DFT results

At the DFT (r2SCAN) level, Mo2FeCo3 in P6_3/mmc, No. 194 shows an interband imaginary permittivity ε″ at 3 eV of 26 and an interband imaginary permittivity ε″ at 5 eV of 8.7.